When trigonal thallium osmium fluoride Tl₂OsF₆ [P3̄m1] is calculated with r2SCAN, the electron effective mass m* is 41.00 m₀.
We ran HSE06 on orthorhombic ordered SrHf₀.₅Zr₀.₅F₆ [C222] and found that its atomic volume is 14 Å³/atom.
When rhombohedral Ca₂PI [R3̄m] (at 600 K) is calculated with r2SCAN+rVV10, the frequency at 50% cumulative lattice thermal conductivity is 60 cm^-1 and the frequency at 90% cumulative lattice thermal conductivity is 221 cm^-1.
We ran LDA on monoclinic Ag₂Zn₂TeO₆ [C2/m] and found that its electron effective mass m* is 0.46 m₀.